compound & symmetry & theory & remark & result \\
\hline
Pb6STe4Se & Cm & hybrid DFT (HSE06) & doubtful: the cells may differ in a second way, such as a distortion that only some of them made, so their differences needn't come from the stated change & unit cell volume (24 atoms) 776.1 Å³; volume per atom 32.34 Å³ \\
NaSe2F2 & C2/m & DFT-PBEsol & - & unit cell volume 183.1 Å³; number of atoms in the cell 10 \\
orthorhombic tridymite (SiO2) & C222_1 & PET-OMAD-S+D3(BJ) (machine-learned potential) & - & unit cell volume (24 atoms) 344.5 Å³ \\
CdTi4SnC2 & P-6m2 & DFT-PBEsol & - & unit cell volume (8 atoms) 116.4 Å³ \\
K2TiSe3 & C2/c & r²SCAN+rVV10 & - & unit cell volume (Z = 4) 702.7 Å³ \\
TiO2 & I4/mmm & vdW-DF2 & - & unit cell volume 634.5 Å³; number of atoms in the cell 24; volume per atom 26.44 Å³ \\
CsNi(SeO4)2 & R-3 & r²SCAN+U & - & unit cell volume (hexagonal axes, Z = 3) 573.8 Å³ \\
NdMgGa2 & I41/amd & DFT (r2SCAN) & - & unit cell volume 712.6 Å³; number of atoms in the cell 32; volume per atom 22.27 Å³ \\
Mn2CoGaN & P4/mmm & PET-OMat-S (machine-learned potential) & - & unit cell volume 53.76 Å³; number of formula units Z 1 \\
Fe2MnPd & Cmmm & DFT (r2SCAN) & not the ground state; doubtful & unit cell volume 109.5 Å³; number of atoms in the cell 8 \\
OF2 & I4_1/amd & HSE06+D3(BJ) & - & unit cell volume (24 atoms) 467.9 Å³ \\
Ba2BiSbO2Te3 & Cm & MACE-MPA-0 (machine-learned potential) & - & unit cell volume (Z = 2) 556.3 Å³ \\
ordered Cd0.25Zn0.75O & Cm & SevenNet-0 (machine-learned potential) & - & unit cell volume 215.7 Å³; number of atoms in the cell 16; volume per atom 13.48 Å³ \\
GeSi2Te5 & P21/c & r²SCAN+rVV10 & - & unit cell volume (32 atoms) 1055 Å³ \\
ScInCr2O8 & P-3m1 & SevenNet-l3i5 (machine-learned potential) & - & unit cell volume (Z = 1) 207.3 Å³ \\
K2AlBr5 & I4mm & r²SCAN+rVV10 & - & unit cell volume (16 atoms) 535.5 Å³ \\